DFT results

With r²SCAN+rVV10, we obtain for orthorhombic Ag₃I₂F (space group Cmcm) an energy of formation of -0.55 eV per atom.